r2SCAN+rVV10 predicts that InSnTe2 (R-3m) has an elastic constant (C11) of 67.6 GPa, an elastic constant (C12) of 35.5 GPa, an elastic constant (C13) of 39.4 GPa, an elastic constant (C33) of 64.2 GPa, an elastic constant (C44) of 25.3 GPa and an elastic constant (C14) of 9.1 GPa. r²SCAN gives Ba3 F16 Mg4 Sr1 (Cm) an elastic constant (C46) of -11.1 GPa. r²SCAN gives NbV3Ru4 (P4/mmm) an elastic constant (C11) of 404 GPa, an elastic constant (C12) of 170 GPa, an elastic constant (C13) of 188 GPa, an elastic constant (C33) of 368 GPa, an elastic constant (C44) of 91.8 GPa and an elastic constant (C66) of 91.6 GPa. r²SCAN predicts that B3 Cs1 O7 Si1 (Pna2$_{1}$) has an elastic constant (C11) of 67.4 GPa, an elastic constant (C12) of 18.3 GPa, an elastic constant (C13) of 22.5 GPa, an elastic constant (C22) of 27.0 GPa, an elastic constant (C23) of 16.7 GPa and an elastic constant (C33) of 126 GPa. r2SCAN+rVV10 predicts that I1 Sb1 Se1 (Pnma) has an elastic constant (C11) of 30.4 GPa, an elastic constant (C12) of 10.6 GPa, an elastic constant (C13) of 12.4 GPa, an elastic constant (C22) of 58.5 GPa, an elastic constant (C23) of 15.3 GPa and an elastic constant (C33) of 30.3 GPa. r²SCAN predicts that Y3 Zr1 (P$\bar{6}$m2) has an elastic constant (C11) of 97.5 GPa, an elastic constant (C12) of 32.6 GPa, an elastic constant (C13) of 23.4 GPa, an elastic constant (C33) of 95.1 GPa and an elastic constant (C44) of 29.1 GPa. r²SCAN gives Co3 Ga1 Sc4 (P4/mmm) an elastic constant (C11) of 178 GPa, an elastic constant (C12) of 51.6 GPa, an elastic constant (C13) of 56.0 GPa, an elastic constant (C33) of 171 GPa, an elastic constant (C44) of 68.2 GPa and an elastic constant (C66) of 67.1 GPa. r²SCAN gives N4 Ti2 Zr1 (Cmcm) an elastic constant (C44) of 174 GPa, an elastic constant (C55) of 132 GPa and an elastic constant (C66) of 181 GPa. r²SCAN predicts that gamma-Cu$_{3}$Sn (remark: elastically unstable) has an elastic constant (C11) of 124 GPa, an elastic constant (C12) of 128 GPa and an elastic constant (C44) of 67.7 GPa. r²SCAN gives Ga1 Rh5 Y6 (Immm) an elastic constant (C44) of 36.8 GPa, an elastic constant (C55) of 37.7 GPa and an elastic constant (C66) of 37.8 GPa. r2SCAN+rVV10 predicts that C$_{3}$H$_{8}$ON$_{2}$ (Fdd2) has an elastic constant (C44) of 0.1 GPa, an elastic constant (C55) of 1.2 GPa and an elastic constant (C66) of 0.0 GPa. r²SCAN gives Fe4 V3 Zn1 (R$\bar{3}$m) an elastic constant (C11) of 243 GPa, an elastic constant (C12) of 88.7 GPa, an elastic constant (C13) of 54.0 GPa, an elastic constant (C33) of 273 GPa, an elastic constant (C44) of 71.8 GPa and an elastic constant (C14) of -21.9 GPa. r²SCAN gives Ni6GaGe (P4/mmm) an elastic constant (C11) of 306 GPa, an elastic constant (C12) of 161 GPa, an elastic constant (C13) of 160 GPa, an elastic constant (C33) of 306 GPa, an elastic constant (C44) of 125 GPa and an elastic constant (C66) of 126 GPa. r²SCAN predicts that Ca1 P1 (P$\bar{6}$m2) has an elastic constant (C11) of 112 GPa, an elastic constant (C12) of 46.8 GPa, an elastic constant (C13) of 13.4 GPa, an elastic constant (C33) of 111 GPa and an elastic constant (C44) of 28.5 GPa. r²SCAN gives Al3 Hf2 Mg1 (P6$_{3}$/mmc) an elastic constant (C11) of 223 GPa, an elastic constant (C12) of 41.5 GPa, an elastic constant (C13) of 65.6 GPa, an elastic constant (C33) of 212 GPa and an elastic constant (C44) of 76.8 GPa. r²SCAN gives Sc3Au2 (P4/mbm) an elastic constant (C11) of 123 GPa, an elastic constant (C12) of 101 GPa, an elastic constant (C13) of 81.8 GPa, an elastic constant (C33) of 122 GPa, an elastic constant (C44) of 39.1 GPa and an elastic constant (C66) of 39.8 GPa. r²SCAN gives Ag2 Ga1 S4 Zn1 (I$\bar{4}$) an elastic constant (C16) of 0.0 GPa. r²SCAN predicts that Eu1 Pt1 Sb1 (Pnma) has an elastic constant (C11) of 123 GPa, an elastic constant (C12) of 50.2 GPa, an elastic constant (C13) of 61.5 GPa, an elastic constant (C22) of 165 GPa, an elastic constant (C23) of 85.0 GPa and an elastic constant (C33) of 153 GPa. r²SCAN gives Cu1 Ga1 La1 (C2/m) an elastic constant (C44) of 21.1 GPa, an elastic constant (C55) of 21.1 GPa, an elastic constant (C66) of 33.9 GPa, an elastic constant (C15) of 12.9 GPa, an elastic constant (C25) of 6.5 GPa and an elastic constant (C35) of -0.8 GPa. r²SCAN gives Al22 Gd1 O34 (P$\bar{1}$) an elastic constant (C44) of 50.7 GPa, an elastic constant (C55) of 36.6 GPa, an elastic constant (C66) of 112 GPa, an elastic constant (C14) of -18.0 GPa, an elastic constant (C15) of 5.4 GPa and an elastic constant (C16) of -8.1 GPa. r²SCAN gives Ni3Bi4 (C2/m) an elastic constant (C11) of 125 GPa, an elastic constant (C12) of 51.9 GPa, an elastic constant (C13) of 45.9 GPa, an elastic constant (C22) of 134 GPa, an elastic constant (C23) of 57.7 GPa and an elastic constant (C33) of 112 GPa. r2SCAN+U gives Nb2 Ni1 O6 (P$\bar{1}$) an elastic constant (C24) of -3.7 GPa, an elastic constant (C25) of -2.5 GPa, an elastic constant (C26) of -11.2 GPa, an elastic constant (C34) of 5.8 GPa, an elastic constant (C35) of -3.5 GPa and an elastic constant (C36) of -9.0 GPa. r²SCAN gives Al5 Ni2 (C2/c) an elastic constant (C11) of 178 GPa, an elastic constant (C12) of 74.0 GPa, an elastic constant (C13) of 87.2 GPa, an elastic constant (C22) of 178 GPa, an elastic constant (C23) of 99.7 GPa and an elastic constant (C33) of 214 GPa. r²SCAN predicts that Sr3Pt2Sn3 (Cmcm) has an elastic constant (C44) of 22.8 GPa, an elastic constant (C55) of 33.1 GPa and an elastic constant (C66) of 24.1 GPa.